First-principles data

When HfTiB$_{2}$ (space group Pmc2$_{1}$) is calculated with DFT (PBE), the unit cell volume (8 atoms) is 94.82 Å³.
When Ba6SbS4 (space group Cmcm) is calculated with r²SCAN+rVV10, the unit cell volume (44 atoms) is 1588 Å³.
When CsCl-type cesium bromide (space group Pm$\bar{3}$m) is calculated with PET-MAD-S 1.6 (machine-learned potential), the unit cell volume (Z = 1) is 80.87 Å³.
When Ca2As (space group I4/mmm) is calculated with r²SCAN+rVV10, the unit cell volume is 323.0 Å³ and the number of formula units Z is 4.
When Ti5Ir (space group Cmmm) is calculated with hybrid DFT (HSE06), the unit cell volume is 193.3 Å³, the number of formula units Z is 2 and the volume per atom is 16.11 Å³.
When Cs$_{2}$NaAlBrF$_{5}$ (space group I4mm) is calculated with DFT (r2SCAN), the unit cell volume (Z = 2) is 410.4 Å³.
When Cs$_{3}$BiO (space group Cm) is calculated with r²SCAN+rVV10, the unit cell volume (Z = 6) is 1196 Å³.
When MgPd$_{5}$Sn (space group P4/mmm) is calculated with LAK, the unit cell volume is 127.4 Å³ and the number of formula units Z is 1.
We ran DFT (LDA) on ZrTi$_{2}$Ag (space group P4/mmm) and found that its unit cell volume is 69.51 Å³, its number of atoms in the cell is 4 and its volume per atom is 17.38 Å³.
When YSc$_{2}$ (space group R$\bar{3}$m) is calculated with HISS+SOC, the unit cell volume (hexagonal axes) is 257.0 Å³, the number of formula units Z is 3 and the volume per atom is 28.55 Å³.
We ran DFT (PBE) on CdTe (cadmium telluride) and found that its unit cell volume (Z = 4) is 286.9 Å³ and its volume per atom is 35.86 Å³.
When SbTiO3 (space group R3m) is calculated with MACE-MPA-0 (machine-learned potential), the unit cell volume (hexagonal axes, 15 atoms) is 207.8 Å³ and the volume per atom is 13.85 Å³.
When WO$_{3}$ (tungsten(VI) oxide) (space group P$\bar{4}$2$_{1}$m) is calculated with DFT (r2SCAN), the unit cell volume (Z = 4) is 224.3 Å³.
We ran hybrid DFT (HSE06) on TaAlB (space group Cmcm) and found that its unit cell volume (12 atoms) is 149.1 Å³.
We ran PET-OMat-S (machine-learned potential) on WPt2Co (space group Cmcm) and found that its unit cell volume (16 atoms) is 229.4 Å³.
We ran r²SCAN+D4 on NbVO$_{2}$(AsO$_{4}$)$_{2}$ (space group P4/n) and found that its unit cell volume (28 atoms) is 332.4 Å³.
We ran hybrid DFT (HSE06) on In2(CN2)3 (space group R-3c) and found that its unit cell volume (hexagonal axes) is 934.6 Å³ and its number of atoms in the cell is 66.
We ran SOGGA on Ta$_{4}$SbC$_{2}$As (space group P$\bar{6}$m2) and found that its unit cell volume is 116.8 Å³, its number of formula units Z is 1 and its volume per atom is 14.60 Å³.
When NbMo (space group Cmmm) is calculated with hybrid DFT (HSE06), the unit cell volume is 65.78 Å³ and the number of atoms in the cell is 4.
When W3Nb (space group Pm-3m) is calculated with DFT (PBEsol), the unit cell volume is 65.91 Å³ and the number of formula units Z is 1.
We ran DFT (PBEsol) on vacancy-ordered double perovskite Rb$_{2}$MoCl$_{6}$ and found that its unit cell volume is 972.0 Å³ and its number of formula units Z is 4.
We ran DFT (PBEsol) on SrCu$_{2}$N$_{2}$ (space group P2/m) and found that its unit cell volume (Z = 1) is 68.37 Å³ and its volume per atom is 13.67 Å³.
When Cd$_{2}$Sn$_{2}$BiAs$_{3}$ (space group C2) is calculated with DFT (LDA), the unit cell volume (Z = 2) is 465.8 Å³ and the volume per atom is 29.11 Å³.
We ran DFT (r2SCAN) on NaZr$_{2}$N$_{3}$ (space group P$\bar{3}$m1) and found that its unit cell volume (Z = 1) is 77.58 Å³.